Within r2SCAN meta-GGA, La2ScRhPd2Sn3 (Amm2) is found to have a theoretical band gap of 0.00 eV.